Computed values

compound  space group  functional  entropy at 298.15 K [J/(mol K)]  expt.
β-cristobalite silica (SiO2)  I-42d  r2SCAN  40.62  SiO2 (quartz, P3121): standard entropy = 41.84 J/(mol K) (298.15 K)
TiAg2  P6/mmm  PET-OMAD-S (machine-learned potential)  111.00  -
Sc2PSe  P4/mmm  r2SCAN  111.00  -
MoIr  P4/mmm  r2SCAN  67.52  -
CuCNTe  R3m  PET-OMAD-S (machine-learned potential)  126.76  -
RuRh  P-6m2  PBEsol  58.64  -
YVB4  P6/mmm  PBEsol  71.22  -
MgAgP  P4/nmm  PBEsol  104.04  -
Nb2MoRu  P4/mmm  r2SCAN  118.08  -
SrAl2P2  P63/mmc  r2SCAN  128.60  -
B2PAs  I-42d  PET-OMAD-S (machine-learned potential)  55.56  -
GaInS2  R3m  PBEsol  152.56  -
BaAgP  P63/mmc  r2SCAN  122.40  -
BaSr2Te3  P-3m1  PET-OMAD-S (machine-learned potential)  287.22  -
MoNi2  P6/mmm  PET-OMAD-S (machine-learned potential)  87.33  -
Ti2TaSb  P4/mmm  PET-OMAD-S (machine-learned potential)  131.96  -